glassy Ti–Ta–W–B (30 at.% Ti, 23 at.% Ta, 15 at.% W and 32 at.% B)
functional: r²SCAN
remark: a learned potential made the glass; not converged
Seebeck coefficient α (T = 300 K): 0.5 μV K⁻¹

glassy palladium-copper-nickel-phosphorus (40 at.% Pd, 20 at.% Cu, 20 at.% Ni and 20 at.% P)
functional: r²SCAN
remark: a learned potential made the glass; not converged
Seebeck coefficient α (T = 300 K): -0.5 μV K⁻¹

glassy Ca–Ti–La (64 at.% Ca, 26 at.% Ti and 10 at.% La)
functional: r²SCAN
remark: a learned potential made the glass; the alloy has partly unmixed; not converged
Seebeck coefficient α (T = 300 K): 0.9 μV K⁻¹